Computed values

At the PBEsol+DMFT level, orthorhombic Cd4Co in Ibam shows an electronic heat capacity coefficient γ of 24.240 mJ/(mol K²).
At the PBEsol+DMFT level, monoclinic Ir10CoNi in Cm shows an electronic heat capacity coefficient γ of 46.36 mJ/(mol K²).
According to PBEsol+DMFT, a 2D sheet of monoclinic SnMoSe4 in Cm (1 layer) has an electronic heat capacity coefficient γ of 5.262 mJ/(mol K²).
At the r2SCAN level, hexagonal Cu6GaSn in P-6m2 shows an energy above hull of 39 meV/atom, a cohesive energy of 3.70 eV/atom, a states at Fermi level of 0.30 per eV per atom, an unenhanced Sommerfeld coefficient of 5.60 mJ/(mol K²), a density of 9.01 g/cm³ and a formation energy with spin-orbit coupling of -0.016 eV/atom.
At the r2SCAN level, Y2AlSi in Pmc21 shows an energy above hull of 8 meV/atom, a cohesive energy of 4.86 eV/atom, a states at Fermi level of 0.39 per eV per atom, an unenhanced Sommerfeld coefficient of 3.68 mJ/(mol K²) and a density of 4.12 g/cm³.
At the PBEsol level, tetragonal Ba2Sc2O5 in P4/mmm shows a lowest optical phonon at the zone centre (negative if imaginary) of 69.04 cm⁻¹, a mean linear thermal expansion coefficient at 300 K of 12.90 10⁻⁶/K, a mean Grüneisen parameter at 300 K of 1.960, a heat capacity at constant pressure at 300 K of 192.69 J/(mol K) and an entropy at 298.15 K of 230.04 J/(mol K).
At the r2SCAN, harmonic, at constant volume level, orthorhombic SrZnO2 in Pnma shows a harmonic heat capacity at 298 K by r2SCAN of 84.8 J/(mol K).
At the r2SCAN level, ScPd5Te in P4/mmm shows an energy above hull of 17 meV/atom, a cohesive energy of 4.47 eV/atom, a states at Fermi level of 0.47 per eV per atom, an unenhanced Sommerfeld coefficient of 7.84 mJ/(mol K²), a density of 9.58 g/cm³ and a formation energy with spin-orbit coupling of -0.630 eV/atom.